Calculated properties

SevenNet-0 (machine-learned potential) predicts that Ti2SiO6 [C2] has a conventional cell volume (Z = 2) of 325.2 Å³.